DFT results

formula & symmetry & theory & remark & result \\
\hline
Al$_{3}$ScN$_{4}$ & Amm2 & hybrid DFT (HSE06) & - & volume of the unit cell 188.2 Å³; number of formula units Z 2 \\
PdFeMn$_{6}$ & Pm$\bar{3}$ & PET-OMat-S (machine-learned potential) & not the ground state & cell volume V 92.99 Å³; number of formula units Z 1 \\
IrCoTiSi & F$\bar{4}$3m & DFT (r2SCAN) & - & unit cell volume (Z = 4) 209.0 Å³; volume per atom 13.06 Å³ \\
ordered PtBr$_{0.5}$Cl$_{1.5}$ & P2$_{1}$ & r2SCAN+D4 & - & conventional cell volume (12 atoms) 293.6 Å³ \\
Bi$_{8}$TeSe$_{3}$S$_{2}$ & Pm & r2SCAN+D3(BJ) & - & unit-cell volume 428.6 Å³; number of formula units Z 1 \\
La3Sb2Te4 & Pmmn & DFT (r2SCAN) & - & unit cell volume 573.7 Å³; number of formula units Z 2 \\
PdNi$_{6}$Mo & P4/mmm & DFT (r2SCAN) & - & cell volume 92.96 Å³; number of formula units Z 1 \\
wurtzite zinc(II) oxide & P6$_{3}$mc & DFT-PBEsol & - & cell volume 47.23 Å³; number of formula units Z 2 \\
Co$_{4}$Fe$_{5}$ & I4/mmm & MACE-MPA-0 (machine-learned potential) & - & volume of the conventional unit cell 210.1 Å³; number of formula units Z 2; volume per atom 11.67 Å³ \\
Ge$_{2}$SiN$_{4}$ & I$\bar{4}$2d & DFT-PBE & - & conventional cell volume (28 atoms) 311.6 Å³ \\
Sn$_{2}$Ni$_{4}$Sr & I4/mcm & DFT-PBEsol & - & volume of the unit cell 465.1 Å³; number of atoms in the cell 28; volume per atom 16.61 Å³ \\
In$_{6}$Rb$_{2}$As$_{4}$Se & Fmm2 & r2SCAN+rVV10 & - & unit cell volume 3142 Å³; number of formula units Z 8; volume per atom 30.21 Å³ \\
In$_{2}$Pt & Fm$\bar{3}$m & DFT-PBEsol & - & unit-cell volume (12 atoms) 257.0 Å³; volume per atom 21.42 Å³ \\
Cd6(OH)S5Cl & P21/m & HSE06+D3 & - & volume of the conventional unit cell (Z = 2) 619.6 Å³ \\
CdNa$_{2}$Se$_{2}$ & P3m1 & r2SCAN+rVV10 & - & unit cell volume (5 atoms) 122.8 Å³ \\
wurtzite boron nitride & - & SevenNet-0+D3(BJ) (machine-learned potential) & - & conventional cell volume (4 atoms) 23.54 Å³ \\
Ga$_{2}$ZnSc & Cmcm & DFT (r2SCAN) & - & cell volume V 272.8 Å³; number of formula units Z 4 \\
BiSbSe$_{2}$Te & R3m & r2SCAN+D3(BJ) & - & volume of the conventional unit cell (hexagonal axes) 446.7 Å³; number of formula units Z 3; volume per atom 29.78 Å³ \\
NiRuTe4 & P21/c & DFT (r2SCAN) & - & conventional cell volume 272.6 Å³; number of atoms in the cell 12 \\
SbSeI & Pnma & DFT (r2SCAN) & - & volume of the conventional unit cell (Z = 4) 432.4 Å³ \\
magnesium silicon nitride (MgSiN$_{2}$) & R$\bar{3}$m & PET-OMat-S+D3(BJ) (machine-learned potential) & - & cell volume (hexagonal axes) 100.2 Å³; number of atoms in the cell 12 \\
cubic BTO & - & vdW-DF-cx & - & unit cell volume 63.29 Å³; number of formula units Z 1; volume per atom 12.66 Å³ \\
Zr2Ag & I4/mmm & hybrid DFT (HSE06) & - & unit cell volume (6 atoms) 128.8 Å³ \\
NiCo$_{5}$Sc$_{2}$B$_{4}$ & Cmmm & DFT-PBEsol & - & unit cell volume (24 atoms) 239.0 Å³; volume per atom 9.958 Å³ \\
AlH3 & R-3c & DFT-PBEsol & - & volume of the unit cell (hexagonal axes) 191.4 Å³; number of atoms in the cell 24 \\
L12 TaIr3 & Pm-3m & CHGNet 0.3.0 (machine-learned potential) & - & unit cell volume 60.59 Å³; number of formula units Z 1; volume per atom 15.15 Å³ \\
MoCs$_{2}$I$_{6}$ & Fm$\bar{3}$m & r2SCAN+rVV10 & - & volume of the conventional unit cell 1482 Å³; number of formula units Z 4; volume per atom 41.18 Å³ \\
RuAu2O5 & I4mm & rev-vdW-DF2 & - & volume of the conventional unit cell 225.3 Å³; number of formula units Z 2; volume per atom 14.08 Å³ \\
BaRhIrGe2 & I-4m2 & DFT (r2SCAN) & - & cell volume V 213.9 Å³; number of formula units Z 2; volume per atom 21.39 Å³ \\
Ba6NiSnGe & Immm & DFT-PBE & - & unit cell volume 1481 Å³; number of atoms in the cell 36; volume per atom 41.15 Å³ \\
Cs3SbAsI9 & P3m1 & TPSS & - & unit-cell volume 675.3 Å³; number of atoms in the cell 14 \\
Sc3Ga2N5 & I4/mmm & MACE-MPA-0 (machine-learned potential) & - & cell volume 218.5 Å³; number of atoms in the cell 20 \\